Computed values

Calculations on shcherbinaite (vanadium pentoxide) (-1.5% biaxial strain parallel to (100)) with r2SCANh yield a calculated band gap of 3.00 eV. Measurements on unstrained V2O5 (Pmmn) find a band gap of 2.1 eV.
Calculations on LiNp2Rb3S6 in C2/m, #12 with r2SCAN+rVV10 yield an EFG tensor eigenvalue Vzz for Li of 0.036 ×10²¹ V/m², an asymmetry parameter η of the Li EFG tensor of 0.49, a size of the Li NMR quadrupolar coupling CQ of 0.035 MHz and a maximum lithium nuclear quadrupole resonance (NQR) frequency of 0.018 MHz.
With r2SCAN with HSE06 band edges, we obtain for the nitrogen self-interstitial in Ba4N4Ti in P-1, #2 a number of singly occupied orbitals in the +1 charge state of 2, a number of singly occupied orbitals in the 0 charge state of 1 and a number of singly occupied orbitals in the -1 charge state of 0.00.
Calculations on CNi6Sc2 in P4/mmm, #123 with DFT (r2SCAN) yield an elastic shear modulus of 51.0 GPa, a Young's modulus of 139 GPa, a Poisson's ratio (μ) of 0.37, a density of 7.12 g/cm^3, a K of 174 GPa and an A^U of 0.48.
Calculations on a-Ge0.23As0.34Se0.236S0.194 with a learned potential yield a density of 3.972 g/cm^3, an atomic density of 35.671 atoms/nm³ and a mean coordination number ⟨r⟩ of 2.806.
Calculations on CuSb3Ti5 in P63/mcm, #193 with DFT (r2SCAN) yield a 298 K rms displacement ⟨u_c²⟩^(1/2) of titanium atoms of 0.074 Å, a r.m.s. amplitude of thermal vibration of Ti transverse to the c-axis at T = 298 K of 0.074 Å, a 298 K rms displacement ⟨u_c²⟩^(1/2) of copper atoms of 0.100 Å, a r.m.s. amplitude of thermal vibration of Cu transverse to the c-axis at T = 298 K of 0.087 Å, a 298 K rms displacement ⟨u_c²⟩^(1/2) of antimony atoms of 0.071 Å and a r.m.s. amplitude of thermal vibration of Sb transverse to the c-axis at T = 298 K of 0.068 Å.
With hybrid DFT (HSE06), we obtain for F6FeTi in Immm, #71 a calculated band gap of 2.14 eV.
Calculations on AsC2SeTi4 in P-6m2, #187 with DFT (r2SCAN) yield an elastic modulus c11 of 308 GPa, an elastic modulus c12 of 102 GPa, an elastic modulus c13 of 112 GPa, an elastic modulus c33 of 333 GPa and an elastic modulus c44 of 153 GPa.
Calculations on a (001)-oriented slab of Ni4Rh3 (~12 Å slab cut parallel to {100} of the cubic parent structure, with Ir occupying the outermost Rh sites) with hybrid DFT (HSE06) yield a calculated band gap of 0.00 eV.
With r2SCAN+rVV10, we obtain for O3PdRa2 in Immm, #71 a density of 9.04 g/cm^3 and a cohesive energy (E_coh) of 4.83 eV atom⁻¹.
Calculations on Ge3In2O12Sr3 in Ia-3d, #230 with r2SCAN shifted to the HSE06 gap yield a zero-frequency electronic refractive index of 1.82, a high-frequency relative permittivity of 3.31, an index of refraction at 589 nm of 1.85, a Vd of 42, a direct absorption edge (α = 1 μm⁻¹) of 4.57 eV and a calculated absorption threshold measured from the band-gap energy of 0.12 eV. Experimentally, Ge3In2O12Sr3 (Ia-3d) has a refractive index of 1.859 (at 589 nm).
With r2SCAN, from the Fermi surface, we obtain for RhW in Pnma, #62 a mean intraband plasma frequency of 4.33 eV.
Calculations on HfPd4Zn3 in Pmma, #51 with DFT (r2SCAN) yield a nearest-neighbour Pd–Zn distance of 2.67 Å and a nearest-neighbour Hf–Pd distance of 2.74 Å.
Calculations on the (01-12) face of corundum (alumina) with DFT (r2SCAN) yield a surface ionization energy of 6.55 eV.
With DFT (r2SCAN), we obtain for ordered Sn0.25Si0.75 in Pmmn, #59 a distance from Sn to its farthest first-shell neighbor of 2.606 Å.
With r2SCAN+rVV10 with HSE06 band edges, we obtain for monoclinic As2Te3(001)/TiO2(112) (I41/amd) a barrier height for holes going from As2Te3 to TiO2 of 3.27 eV and a barrier height for electrons going from TiO2 to As2Te3 of 0.34 eV.
With DFT (r2SCAN), we obtain for Au3Cs3Na in C2/m, #12 a bulk modulus of 14 GPa.
Calculations on CaN2OW in Pmc21, #26 with DFT (r2SCAN) yield a calculated direct band gap of 1.98 eV and a calculated band-gap energy (incl. SOC) of 1.72 eV.
With DFT-LDA, we obtain for a neutral titanium monovacancy in Pd2ScSn2Ti in P-4m2, #115 (Ti-rich) an E_f of 2.94 eV.
With hybrid DFT (HSE06), we obtain for interstitial O in monoclinic GaAlO3 in C2/m a (+/0) donor level above the valence band of 1.20 eV, a (+/0) donor level below the conduction band of 3.99 eV, a (0/2-) transition level above the valence band of 3.37 eV and a (0/2-) transition level below the conduction band of 1.81 eV.
Calculations on lanthanum sulfide in P21/m, #11 with r2SCAN+rVV10 yield a mean Bader atomic volume of lanthanum of 21.3 Å³ and a mean Bader atomic volume of sulfur of 30.9 Å³.
With hybrid DFT (HSE06), we obtain for the Sb 3d5/2 level in ordered In0.5Al0.5Sb in I-42d, #122 a binding energy EB (E_VBM = 0) of 524.64 eV.
With DFT (r2SCAN), we obtain for Cu5Rh6Sb in Cmmm, #65 a ⟨q_Bader⟩(Rh) of -0.31 e, a ⟨q_Bader⟩(Cu) of 0.22 e and a ⟨q_Bader⟩(Sb) of 0.75 e.
With DFT (r2SCAN), we obtain for InZn11 in I41/amd, #141 a (ρλ)_max (worst transport axis) of 16.4 ×10⁻¹⁶ Ω m².